DFT results

antifluorite sodium oxide, uniaxially strained by -3% along [001], zero transverse strain by PBE (remark: doubtful) => hole mass (harmonic mean over directions) 1.323 m_e